When tetragonal AgGaGeSe4 in I-4, #82 is calculated with r2SCAN+rVV10, the mean atomic volume is 24.8 A^3/atom. When monoclinic K3YAs2S8 in C2/c, #15 is calculated with r2SCAN+rVV10, the mean atomic volume is 26.7 A^3/atom. When monoclinic Bi2CoSnO6 in P21/c, #14 is calculated with r2SCAN+U, the mean atomic volume is 12.9 A^3/atom. We ran r2SCAN on monoclinic ordered LiIn0.5Al0.5Se0.5S1.5 in Cm, #8 and found that its mean atomic volume is 21.8 A^3/atom. When orthorhombic Sr3In2Bi3 in Cmcm, #63 is calculated with r2SCAN+rVV10, the mean atomic volume is 33.7 A^3/atom. When rhombohedral Ba3Sc4O9 in R-3m, #166 is calculated with r2SCAN, the mean atomic volume is 14.4 A^3/atom. We ran MACE-MPA-0 (machine-learned potential) on Rb2PbCd2Se4 in C2/m (at 4 GPa) and found that its mean atomic volume is 28.6 A^3/atom. When tetragonal scandium tantalate (ScTaO4) in I41/a, #88 is calculated with PBEsol, the mean atomic volume is 10.7 A^3/atom. We ran r2SCAN on monoclinic LaHfAuAs3 in P21/m, #11 and found that its mean atomic volume is 23.0 A^3/atom. When AlGeTe3 in P-31m is calculated with r2SCAN, the mean atomic volume is 31.4 A^3/atom. When monoclinic Zr2PdSi2 in C2/m, #12 is calculated with HSE06, the mean atomic volume is 16.9 A^3/atom. We ran r2SCAN on orthorhombic Ho2Ni3Si5 in Ibam, #72 and found that its mean atomic volume is 14.7 A^3/atom. We ran PBEsol on rhombohedral InYTe2 in R3m, #160 and found that its mean atomic volume is 32.4 A^3/atom. When orthorhombic La2Ag3Ni in Pmm2, #25 is calculated with BEEF-vdW, the mean atomic volume is 24.4 A^3/atom. We ran r2SCAN on hexagonal CaGa9ZrO15(BO3) in P63/m, #176 and found that its mean atomic volume is 10.3 A^3/atom. We ran PBEsol on monoclinic In2Al4AsP3Sb2 in C2, #5 and found that its mean atomic volume is 25.0 A^3/atom.